First-principles data

Formula  Symmetry  Method  Result
Sn2Mo15S19  P63/m  r2SCAN meta-GGA  energy above the convex hull 46 meV per atom; E_coh per atom 4.81 eV atom⁻¹; DOS at the Fermi level 0.43 per eV per atom; γ_band 36.4 mJ/(mol K²); mass density 5.30 g cm⁻³; heat of formation with spin-orbit effects included -0.725 eV atom⁻¹
HfNb15  Pm-3m  r2SCAN meta-GGA  energy above the convex hull 20 meV per atom; E_coh per atom 6.41 eV atom⁻¹; DOS at the Fermi level 1.46 per eV per atom; γ_band 55.2 mJ/(mol K²); mass density 8.93 g cm⁻³; heat of formation with spin-orbit effects included 0.020 eV atom⁻¹
Y3ZrIn4  P4/mmm  r2SCAN meta-GGA  energy above the convex hull 59 meV per atom; E_coh per atom 3.97 eV atom⁻¹; DOS at the Fermi level 0.45 per eV per atom; γ_band 8.48 mJ/(mol K²); mass density 6.68 g cm⁻³
Cu8Ag  Immm  r2SCAN meta-GGA  energy above the convex hull 45 meV per atom; E_coh per atom 3.74 eV atom⁻¹; DOS at the Fermi level 0.28 per eV per atom; γ_band 6.03 mJ/(mol K²); mass density 9.37 g cm⁻³
Pd9SnSb2  P4/mmm  r2SCAN meta-GGA  energy above the convex hull 48 meV per atom; E_coh per atom 4.17 eV atom⁻¹; DOS at the Fermi level 0.55 per eV per atom; γ_band 15.5 mJ/(mol K²); mass density 11.29 g cm⁻³; heat of formation with spin-orbit effects included -0.397 eV atom⁻¹
La4PSeS2  P2/m  r²SCAN+rVV10  energy above the convex hull 8 meV per atom; E_coh per atom 5.96 eV atom⁻¹; DOS at the Fermi level 0.45 per eV per atom; γ_band 8.48 mJ/(mol K²); mass density 5.71 g cm⁻³
LaNi3PdGa  P2/m  r2SCAN meta-GGA  energy above the convex hull 0.0 meV per atom; E_coh per atom 4.67 eV atom⁻¹; DOS at the Fermi level 0.39 per eV per atom; γ_band 5.46 mJ/(mol K²); mass density 8.78 g cm⁻³
Cr2CoGe  F-43m  r2SCAN meta-GGA  energy above the convex hull 92 meV per atom; E_coh per atom 3.90 eV atom⁻¹; DOS at the Fermi level 0.38 per eV per atom; γ_band 3.64 mJ/(mol K²); mass density 7.76 g cm⁻³
SrPdGa  P63/mmc  r2SCAN meta-GGA  energy above the convex hull 35 meV per atom; E_coh per atom 3.60 eV atom⁻¹; DOS at the Fermi level 0.61 per eV per atom; γ_band 4.32 mJ/(mol K²); mass density 5.95 g cm⁻³
Hf2Zn3Ga  Fmmm  r2SCAN meta-GGA  energy above the convex hull 0.0 meV per atom; E_coh per atom 3.71 eV atom⁻¹; DOS at the Fermi level 0.37 per eV per atom; γ_band 5.28 mJ/(mol K²); mass density 10.43 g cm⁻³; heat of formation with spin-orbit effects included -0.375 eV atom⁻¹
KNa2ZnF6  P21/c  r2SCAN meta-GGA  energy above the convex hull 44 meV per atom; E_coh per atom 3.55 eV atom⁻¹; DOS at the Fermi level 0.47 per eV per atom; γ_band 11.2 mJ/(mol K²); mass density 3.17 g cm⁻³
Ba2MgAl3Ge4  P-4m2  r2SCAN meta-GGA  energy above the convex hull 73 meV per atom; E_coh per atom 3.64 eV atom⁻¹; DOS at the Fermi level 0.27 per eV per atom; γ_band 6.5 mJ/(mol K²); mass density 4.76 g cm⁻³